DFT results

* Au2V [C2/m, No. 12]: DFT (PBEsol) density of states within about 0.4 eV of the Fermi energy 0.853 states/eV per atom
* full-Heusler AlFeCo2, iron-site copper (Cu_Fe), 25% Cu-doped: DFT (r2SCAN) density of states within about 0.4 eV of the Fermi energy 0.510 states/eV per atom, near-EF spin polarization -31.82 %, net magnetic moment of the simulation cell (spin only) 18.6 Bohr magnetons, largest local spin magnetic moment μ_spin 2.999 Bohr magnetons
* xifengite (Fe5Si3), iron-site copper (Cu_Fe) (8-fold site), substituted fraction x = 1/20: DFT (r2SCAN) density of states within about 0.4 eV of the Fermi energy 0.642 states/eV per atom, near-EF spin polarization -56.88 %, net magnetic moment of the simulation cell (spin only) 34.8 Bohr magnetons, largest local spin magnetic moment μ_spin 2.259 Bohr magnetons
* FeCo2Si [P4/mmm, No. 123], iron-site nickel (Ni_Fe), substituted fraction x = 1/8: DFT (PBEsol) density of states within about 0.4 eV of the Fermi energy 0.837 states/eV per atom, near-EF spin polarization -46.23 %, net magnetic moment of the simulation cell (spin only) 38 Bohr magnetons, largest local spin magnetic moment μ_spin 2.732 Bohr magnetons
* B2 TiRu [Pm-3m], Zn substituting for Ru, 1 in 16: vdW-DF3-opt1 density of states within about 0.4 eV of the Fermi energy 0.373 states/eV per atom
* ZrFeMnSi2 [I-4m2, No. 119]: r²SCAN+rVV10 density of states within about 0.4 eV of the Fermi energy 0.438 states/eV per atom, near-EF spin polarization 19.16 %, largest local spin magnetic moment μ_spin 2.755 Bohr magnetons
* Au3Cr [Pm-3m, No. 221], FM configuration: MS0 density of states within about 0.4 eV of the Fermi energy 0.420 states/eV per atom, near-EF spin polarization 17.28 %, largest local spin magnetic moment μ_spin 3.870 Bohr magnetons
* InHf2C MAX phase [P63/mmc, No. 194], neutral hafnium vacancy (V_Hf), simulation box of 32 atoms: DFT (PBEsol) density of states within about 0.4 eV of the Fermi energy 0.441 states/eV per atom
* Co6BSn2 [Fm-3m, No. 225]: rSCAN (remark: doubtful: the run may have ended in a false, metastable or unconverged electronic or spin state) density of states within about 0.4 eV of the Fermi energy 1.028 states/eV per atom, near-EF spin polarization -57.03 %, largest local spin magnetic moment μ_spin 1.177 Bohr magnetons
* PdNiGe [P4/nmm]: DFT (r2SCAN) density of states within about 0.4 eV of the Fermi energy 0.208 states/eV per atom
* ScTe [P63/mmc]: DFT (PBEsol) density of states within about 0.4 eV of the Fermi energy 0.623 states/eV per atom
* Ti2PBi [P63/mmc, No. 194], phosphorus-site sulfur (S_P), substituted fraction x = 1/8: HSEsol density of states within about 0.4 eV of the Fermi energy 0.328 states/eV per atom
* Zn2AuAgZr2 [Amm2, No. 38]: HISS density of states within about 0.4 eV of the Fermi energy 0.486 states/eV per atom, energy of mixing ΔE_mix (reference states: ZrAgZn and ZrAuZn, both in space group P-6m2) -1.161 meV atom⁻¹
* Ba2PdAg3Bi4 [P-4m2], Mg substituting for Ag (4-fold site), 8.33% Mg: DFT (r2SCAN) (remark: doubtful) density of states within about 0.4 eV of the Fermi energy 0.414 states/eV per atom
* CuBaGe3 [I4mm, No. 107], barium-site strontium (Sr_Ba), substituted fraction x = 1/5: hybrid DFT (HSE06) density of states within about 0.4 eV of the Fermi energy 0.222 states/eV per atom
* ordered TaReS0.5Te3.5 [P3m1, No. 156], lattice parameters set to V2Re2STe7 values: hybrid DFT (HSE06) density of states within about 0.4 eV of the Fermi energy 0.330 states/eV per atom, near-EF spin polarization 30.60 %, largest local spin magnetic moment μ_spin 0.949 Bohr magnetons